formula; space group; case; theory; result
monoclinic PdFe2O5; C2/c, monoclinic; at 300 K; r²SCAN+U; "lattice thermal conductivity along the a axis within a single 100 nm grain 5.3 W/m·K; intragrain lattice thermal conductivity along b for a grain size of 100 nm 6.6 W/m·K; intragrain lattice thermal conductivity along c for a grain size of 100 nm 6.7 W/m·K"
rhombohedral GaNb4C2; R-3m, rhombohedral; -; r2SCAN; "reflectance at 450 nm 51 %; reflectance at 550 nm 58 %; reflectance at 633 nm 53 %; reflectance at 650 nm 53 %"
ZnWO4; P21/c; -; r2SCAN; "mean Bader effective charge QB of Zn 1.44 e; mean Bader effective charge QB of W 3.17 e; mean Bader effective charge QB of O -1.15 e"
Nd2O2S(01-11) covered by WTe2(001); -; -; r²SCAN+rVV10; "shortest distance across the interface 3.09 angstrom; interfacial dipole energy 0.01 eV"